First-principles data

Q: What does r²SCAN + spin-orbit coupling give for negative charge carriers (e⁻) in SrZn₂WN₄ (space group I4̄2m, No. 121)?
A: The Seebeck coefficient at 900 K (doping 1e+18 per cm³) is -645 μV/K, the Seebeck coefficient at 900 K (doping 1e+19 per cm³) is -448 μV/K, the Seebeck coefficient at 900 K (doping 1e+20 per cm³) is -260 μV/K and the Seebeck coefficient at 900 K (doping 1e+21 per cm³) is -113 μV/K.

Task: estimate the r2SCAN meta-GGA result for Sc₅Ni₂Ge (space group I4/mcm, No. 140).
Answer: calculated band gap 0.00 eV

Q: What does r2SCAN meta-GGA give for ZrNb(PO₄)₃ (space group R3c, No. 161)?
A: The largest harvesting figure is 0.17 GPa.

Q: What does r2SCAN meta-GGA give for Y₂Pt₃InAl₄ (space group P4̄m2, No. 115)?
A: The nearest neighbours (Pt–Al) is 2.41 Å, the nearest neighbours (In–Al) is 2.65 Å and the nearest neighbours (Y–Pt) is 3.21 Å.